Computed values

InLi2S4Sc (P2/m, #10) / r2SCAN / conduction-band effective mass: 0.51 m_0
O3SnZn (Amm2, #38) / HSE06 / conduction-band effective mass: 0.29 m_0
Ba3O9Ti2Zr (Cmmm, #65), at 6 GPa / LAK / conduction-band effective mass: 0.73 m_0
Sr4Ta2O9 (P63/m) / r2SCAN / conduction-band effective mass: 1.30 m_0
KNpGeO5 (C2/c) / r2SCAN / conduction-band effective mass: 10.00 m_0
ZnGa2SnO6 (R3) / HSE06 / conduction-band effective mass: 0.24 m_0
SrSnS3 (R-3) / r²SCAN+rVV10 (remark: doubtful) / conduction-band effective mass: 0.35 m_0
CdCl6CsIn (P312, #149) / r²SCAN+rVV10 / conduction-band effective mass: 0.76 m_0
Cd2HgS2Te (I-4m2, #119) / AK13 / conduction-band effective mass: 0.19 m_0
ordered RbI0.6Br0.4 (C2/m, #12) / r²SCAN+rVV10 / conduction-band effective mass: 0.37 m_0
GeHfO4 (I41/amd, #141) / LDA / conduction-band effective mass: 0.45 m_0
Mg3HgS3Se (Amm2), on the lattice of Cd3HgS3Se / PBEsol / conduction-band effective mass: 0.17 m_0